## MnP-type nickel monosilicide, -2% uniaxial strain along [001]
r2SCAN results
e-ph coupling constant: 0.211
conduction-electron mean free path at 300 K: 15.85 nm

## AlGaNAs (P2221, orthorhombic), +1% biaxial strain in the (010) plane
PBEsol results
remark: doubtful
e-ph coupling constant: 0.254
conduction-electron mean free path at 300 K: 10.74 nm

## Al2CuIr (Cmme, orthorhombic)
r2SCAN results
remark: doubtful
e-ph coupling constant: 0.189
conduction-electron mean free path at 300 K: 59.61 nm

## Ag3NbMg2 (P4/mmm, tetragonal)
r2SCAN results
remark: doubtful
e-ph coupling constant: 0.412

## Li2AgAl (F-43m)
PBEsol results
e-ph coupling constant: 0.345
conduction-electron mean free path at 300 K: 14.01 nm